First-principles data

compound; space group; case; method; result
AuF6Mg; R-3, no. 148; -; r2SCAN; magnetisation 0.11 T
AmAt2·2H2O; C2/c, no. 15; -; r2SCAN; "nearest neighbours (O–H) 0.98 Å; nearest neighbours (H–At) 2.72 Å; nearest neighbours (Am–O) 2.73 Å"
F2N2O6Zr; P-3m1, no. 164; -; r2SCAN+D3(BJ); formation energy -1.0 eV per atom
H4KO5Sb; P-1, no. 2; -; r2SCAN; "electron mass (at 17° from c) 0.45 m_e; electron mass (at 16° from [1−11]) 0.49 m_e; electron mass (at 28° from [110]) 0.54 m_e"
Co2Pt5Zr; I4/mmm, no. 139; -; PBEsol; "elastic constant C13 197.4 GPa; elastic constant C33 319.1 GPa; elastic constant C44 131.0 GPa; largest spin moment on one atom 1.929 μB; Poisson's ratio (Hill average) 0.310; longitudinal speed of sound in a polycrystal 4.775 km/s"
BaO8V2Zr; C2/m, no. 12; -; r2SCAN; "electron mass (along b) 0.77 m_e; electron mass (normal to the bc plane) 1.1 m_e; electron mass (along c) 3.7 m_e"
FeGaIrO6; P-31c, no. 163; -; r2SCAN+U; net magnetic moment 0.0 μB per atom
Ba2BiAlTe5; Cmc21; -; r2SCAN+rVV10; "energy above hull 0.0 meV/atom; cohesive energy 3.78 eV/atom; density 5.89 g/cm³; formation energy with spin-orbit coupling -1.167 eV/atom"
Cu3NiY2; Pmm2, no. 25; -; r2SCAN; "field gradient Vzz (Ni) 3.38 ×10²¹ V/m²; field gradient's asymmetry (Ni) 0.18; quadrupole coupling size (Ni) 13.2 MHz; highest NQR line (Ni) 6.66 MHz"
CuAsTe3; Cmc21; -; HSE06; computed band gap 0.3 eV
SSe2Y3; P-3m1, no. 164; -; r2SCAN; "elastic constant (C11) 140 GPa; elastic constant (C12) 49.7 GPa; elastic constant (C13) 75.9 GPa; elastic constant (C33) 114 GPa; elastic constant (C44) 69.8 GPa; elastic constant (C14) 35.3 GPa"
MgTiNi14; P4/mmm; -; r2SCAN; "plasma frequency 3.45 eV; rms Fermi velocity 2.21 ×10⁵ m/s; resistivity times mean free path 13.1 ×10⁻¹⁶ Ω m²; lowest plasma frequency 2.74 eV; highest plasma frequency 3.76 eV; resistivity times mean free path along best axis 12.0 ×10⁻¹⁶ Ω m²"
As2Cs2Ge; Ibam, no. 72; -; vdW-DF-cx; computed band gap 0.9 eV
BiCl6CsMn; P312, no. 149; -; LDA; volume 31 Å³ per atom
Ba5Sr7; C2/m; -; r2SCAN; "shear modulus 5.8 GPa; Young's modulus 14.6 GPa; Poisson ratio 0.26; density 3.03 g/cm³; hydrostatic bulk modulus 10.0 GPa; universal anisotropy index 3.7"
Ag2AlBO4; P2_1/c, no. 14; -; r2SCAN; volume 11 Å³ per atom
BaS3V; Cmc2_1, no. 36; -; WC; net magnetic moment 0.1 μB per atom
Al2La5; Ibam, no. 72; -; r2SCAN; resistivity times mean free path along worst axis 31.6 ×10⁻¹⁶ Ω m²
AuInGeS4; I-4; on the lattice of AgInGeS4; HSE06; computed band gap 2.0 eV
(20-1) Ba4O12Pt3Y surface; C2/m, no. 12; top layer Ba, then 3 O; r2SCAN; work function 3.9 eV
Ti5Zr; C2/c, no. 15; -; r2SCAN; elastic constant (C46) 5.2 GPa
CaCu2Ga; R-3m, no. 166; -; TM; volume 19 Å³ per atom
Cl6F2Mn; C2/m, no. 12; -; HSE06; computed band gap 0.0 eV
C13H9AgN4O3; Cc, no. 9; -; r2SCAN+rVV10; "electron mass (along b) 0.64 m_e; electron mass (along c) 2.0 m_e; electron mass (normal to the bc plane) 17 m_e"